r2SCAN gives interstitial O in Nb5Ge3 [I4/mcm] an interstitial oxygen binding energy of 2.38 eV, a relaxation volume Ω_rel of an interstitial oxygen atom of 10.6 Å3 and a net spin moment change of the simulation cell after inserting one oxygen atom of 0.00 μB.